Calculated properties

At the r²SCAN+SOC level, hole transport in BaP3 (P21/c, #14) shows a 300 K Seebeck coefficient when doped to 1e+18 carriers per cubic centimeter of 636 μV K⁻¹, a 300 K Seebeck coefficient when doped to 1e+19 carriers per cubic centimeter of 440 μV K⁻¹, a 300 K Seebeck coefficient when doped to 1e+20 carriers per cubic centimeter of 253 μV K⁻¹ and a 300 K Seebeck coefficient when doped to 1e+21 carriers per cubic centimeter of 96 μV K⁻¹.
According to r²SCAN+SOC, holes in Ba2InSbS5 (Cmc21) has a 300 K Seebeck coefficient when doped to 1e+18 carriers per cubic centimeter of 555 μV K⁻¹, a 300 K Seebeck coefficient when doped to 1e+19 carriers per cubic centimeter of 359 μV K⁻¹, a 300 K Seebeck coefficient when doped to 1e+20 carriers per cubic centimeter of 177 μV K⁻¹ and a 300 K Seebeck coefficient when doped to 1e+21 carriers per cubic centimeter of 39 μV K⁻¹.